Calculated properties

formula; symmetry; case; theory; remark; result
alpha-quartz SiO₂; -; interstitial Li next to substitutional Mg on the Si site (Liᵢ–Mg_Si); PBE0; -; "binding energy (positive if they attract) (Mg_Si(-1) + Li_i(+1) → Mg_Si–Li_i(0)) 1.73 eV; binding energy (positive if they attract) (Mg_Si(-2) + Li_i(+1) → Mg_Si–Li_i(-1)) 2.75 eV"
beta-Si₃N₄; -; substitutional P on the Si site next to substitutional C on the N site (P_Si–C_N); PBE0; -; "binding energy (positive if they attract) (C_N(+1) + P_Si(+1) → C_N–P_Si(+2)) -0.29 eV; binding energy (positive if they attract) (C_N(0) + P_Si(+1) → C_N–P_Si(+1)) 0.48 eV; binding energy (positive if they attract) (C_N(-1) + P_Si(+1) → C_N–P_Si(0)) 1.52 eV; binding energy (positive if they attract) (C_N(-1) + P_Si(-1) → C_N–P_Si(-2)) -0.07 eV"
HfO₂; Pca2₁; interstitial H next to substitutional Ta on the Hf site (Hᵢ–Ta_Hf); hybrid DFT (HSE06); "some electrons of Ta_Hf–H_i(-6) may be the host's own; Ta_Hf–H_i(-6) may not be converged; some electrons of Ta_Hf(-5) may be the host's own; Ta_Hf(-5) may not be converged"; binding energy (positive if they attract) (Fermi level at the conduction band's bottom) 0.08 eV
hafnon (HfSiO₄); -; Si-on-Hf antisite next to substitutional Al on the Si site (Si_Hf–Al_Si); PBE0; "Al_Si–Si_Hf(+1) can rearrange into a lower defect; Al_Si–Si_Hf can rearrange into a lower defect; the host may rearrange around Al_Si–Si_Hf(+1)"; binding energy (positive if they attract) (Al_Si(0) + Si_Hf(+1) → Al_Si–Si_Hf(+1)) 0.96 eV
zinc-blende ZnSe; F-43m; N on Se's site next to a vacancy of Zn; hybrid DFT (HSE06); "the host may rearrange around N_Se–v_Zn(+1); N_Se–v_Zn can rearrange into a lower defect; the host may rearrange around v_Zn(+1)"; binding energy (positive if they attract) (N_Se(-1) + v_Zn(+1) + h⁺ → N_Se–v_Zn(+1)) 1.59 eV
InP; -; substitutional S on the P site next to substitutional C on the P site (S_P–C_P); hybrid DFT (HSE06); -; "binding energy (positive if they attract) (Fermi level at the valence band's top) 0.31 eV; binding energy (positive if they attract) (Fermi level at mid-gap) 0.31 eV; binding energy (positive if they attract) (Fermi level at the conduction band's bottom) 0.31 eV; binding energy (positive if they attract) (between neutral defects) 1.66 eV"
GaN; -; interstitial F next to interstitial F (Fᵢ–Fᵢ); hybrid DFT (HSE06); "the host may rearrange around F_i–F_i(+2); a lower state of F_i–F_i(+2) may be missing; F_i can rearrange into a lower defect"; binding energy (positive if they attract) (F_i(+1) + F_i(+1) → F_i–F_i(+2)) 3.89 eV
baddeleyite (ZrO₂); -; O interstitial next to substitutional Nb on the Zr site (Oᵢ–Nb_Zr); hybrid DFT (HSE06); -; "binding energy (positive if they attract) (Fermi level at the host's own trapped hole's level) -0.94 eV; binding energy (positive if they attract) (Fermi level at mid-gap) 0.52 eV; binding energy (positive if they attract) (between neutral defects) 1.14 eV"
4H-SiC; -; interstitial O next to substitutional P on the C site (Oᵢ–P_C); DFT (r2SCAN); -; binding energy (positive if they attract) (P_C(+1) + O_i(-2) → P_C–O_i(-1)) 0.95 eV
hexagonal La₂O₃; -; substitutional Sr on the La site next to substitutional Si on the La site (Sr_La–Si_La); hybrid DFT (HSE06); -; "binding energy (positive if they attract) (Fermi level at mid-gap) 0.31 eV; binding energy (positive if they attract) (Fermi level at the conduction band's bottom) 0.03 eV; binding energy (positive if they attract) (between neutral defects) 4.57 eV"
molybdenite (MoS₂); P6₃/mmc; substitutional Se on the S site next to substitutional O on the S site (Se_S–O_S); hybrid DFT (HSE06); -; "binding energy (positive if they attract) (Fermi level at the valence band's top) 0.02 eV; binding energy (positive if they attract) (Fermi level at mid-gap) 0.02 eV; binding energy (positive if they attract) (Fermi level at the conduction band's bottom) 0.02 eV; binding energy (positive if they attract) (between neutral defects) 0.02 eV"
CaF2; Fm-3m; Na on Ca's site next to interstitial F; DFT (r2SCAN); -; "binding energy (positive if they attract) (Na_Ca(0) + F_i(0) → Na_Ca–F_i(0)) 0.50 eV; binding energy (positive if they attract) (Na_Ca(-1) + F_i(0) → Na_Ca–F_i(-1)) 0.22 eV; binding energy (positive if they attract) (Na_Ca(-1) + F_i(-1) → Na_Ca–F_i(-2)) -0.38 eV"